With HSE06, we obtain for CdLuCsTe₃ (021) (Cmcm) (terminated by half a plane of Lu over Te, from the bulk band edges) a conduction band minimum below the vacuum level of 2.09 eV.
Calculations on ordered Mg₀.₇₅Cd₀.₂₅O (110) (Pmn2₁) (terminated by CdO over MgO, from the bulk band edges) with HSE06 yield a conduction band minimum below the vacuum level of 2.92 eV.
Calculations on MnPr₂BaS₅ (101) (I4/mcm) (terminated by Pr over S, from the bulk band edges) with HSE06 (remark: 4f levels left out) yield a conduction band minimum below the vacuum level of 2.58 eV.
Calculations on Mg₂GeSi₂O₈ (001) (C2/m) (d_slab = 22.9 Å) with MS1 yield a conduction band minimum below the vacuum level of 3.63 eV.
With r2SCAN+rVV10, we obtain for Ba₃P₂S₈ (10-11) (P-3m1) (terminated by 2 S over Ba, from the bulk band edges) a conduction band minimum below the vacuum level of 3.23 eV.
Calculations on a 2D sheet of CdCl2-type NiO₂ (1L nanosheet) with LAK yield a conduction band minimum below the vacuum level of 6.92 eV.
Calculations on the (0001) surface of BaTi4(PO4)6 (R-3) (ending in Ti over 3 O, from the bulk band edges) with r²SCAN yield a conduction band minimum below the vacuum level of 1.72 eV.
Calculations on Fr₄OCl₂ (100) (I4/mmm) (d_slab = 11.6 Å) with r²SCAN yield a conduction band minimum below the vacuum level of 1.10 eV.